Calculated properties

Within MACE-MPA-0 (machine-learned potential), VWSi₂C₄ [P3m1, No. 156] (lattice parameters set to NbWSi₂C₄ values) (remark: without LO-TO splitting) is found to have a highest Γ-point phonon frequency of 673 cm^-1.
Sc₈Cu₂Zn [C2/m, No. 12] was studied in r2SCAN meta-GGA, where its Zn NQCC (absolute value) equals 1.13 MHz and its position of the highest-frequency peak in the zinc NQR spectrum equals 0.336 MHz.
Ca6Pd5Ag [Cmmm] was studied in DFT (PBEsol), where its atomic volume equals 21 Å³ per atom.
Within HSE06 hybrid DFT, Sr₂InTiS₅ [Cmc2₁, No. 36] is found to have a calculated direct gap E_g^dir of 2.52 eV.
Within r2SCAN meta-GGA, SrAg2Si2 [P4/nmm] is found to have a reflectivity at 450 nm of 29 %, a reflectivity at 550 nm of 55 %, a reflectivity at 633 nm of 67 % and a reflectivity at 650 nm of 69 %.
Within r2SCAN meta-GGA, Sr₂CuGe₂O₇ [P4̄2₁m, No. 113] is found to have an average QTAIM charge of Sr of 1.68 e, an average QTAIM charge of Cu of 1.21 e, an average QTAIM charge of Ge of 2.40 e and an average QTAIM charge of O of -1.34 e.
Within r2SCAN meta-GGA, actinium oxide (Ac₂O₃) [P3̄m1, No. 164] (calculated at 300 K) is found to have a frequency at 50% cumulative lattice thermal conductivity for 100 nm grains of 70 cm^-1 and a frequency at 90% cumulative lattice thermal conductivity for 100 nm grains of 297 cm^-1.
Within r2SCAN meta-GGA, Ti2Ga2Al [P4/m] is found to have a shear modulus μ of 83 GPa and an E-modulus of 202 GPa.
Within the study of adsorption in HSE06 (starting from r²SCAN's structures), a Sc₂Mo(001) slab [P4/nmm, No. 129] is found to have a HSE06 adsorption energy of H of -0.88 eV.
Ga on Zr's site next to a vacancy of O in monoclinic ZrO2 [P21/c] was studied in HSE06 hybrid DFT, where its metastable trap level E_t − E_v (0/+1) equals 4.23 eV, its metastable trap depth E_c − E_t (0/+1) equals 0.98 eV, its metastable trap level E_t − E_v (-1/0) equals 3.25 eV and its metastable trap depth E_c − E_t (-1/0) equals 1.96 eV.
Ba₆O₅ [P4/mmm, No. 123] was studied in r²SCAN+rVV10, where its net magnetic moment μ equals 0.0 μ_B/atom.
Within r²SCAN+rVV10 with HSE06 band edges, interstitial Mg in 2H-WSe2 [P63/mmc] (in the growth that favours it most) (remark: further charges may be stable) is found to have an E_form (E_F at midgap) of 2.87 eV.